Computed values

With r2SCAN+rVV10, we obtain for orthorhombic BrIPb (#62) a total magnetic moment of 0.00 μB per formula unit.
With r2SCAN, we obtain for rhombohedral BaNi3 (#166) a total magnetic moment of 0.5 μB per formula unit.
With HSE06, we obtain for ThCr2Si2-type Fe2HoSi2 a total magnetic moment of 5.94 μB per formula unit.
With r2SCAN, we obtain for orthorhombic FeNi2Re (#47) a total magnetic moment of 4.06 μB per formula unit.
Calculations on hexagonal Be3Fe2Zn (#194) with PBE yield a total magnetic moment of 3.95 μB per formula unit.
Calculations on RbOsTeO6 (P312) with r2SCAN yield a total magnetic moment of 0.00 μB per formula unit.
With r2SCAN, we obtain for rhombohedral BI2InO3Zn2 (#146) a total magnetic moment of 0.00 μB per formula unit.
With r2SCAN+rVV10, we obtain for CaCd2P2 (P-3m1) a total magnetic moment of 0.00 μB per formula unit.